formula; space group; method; result
FeRb2F5; P4/mmm; r2SCAN+U shifted to the HSE06 gap; "static index of refraction (electronic only) 1.44; electronic dielectric constant 2.07; refractive index at 589 nm 1.45; birefringence Δn at long wavelengths 0.010; 589 nm birefringence 0.012; Abbe number Vd 55"
Nb4SiC2; P6_3/mmc; DFT (r2SCAN); mean atomic volume 14.1 Å³/atom
Ag15Pt; P-6m2; hybrid DFT (HSE06); theoretical E_gap 0.00 eV
SnV4Ta3; P4/mmm; DFT (r2SCAN); "shear modulus 75.0 GPa; Young's modulus E 196 GPa; Poisson ratio (ν) 0.31; mass density 11.1 g/cm^3; bulk modulus 170 GPa; universal elastic anisotropy index 0.13"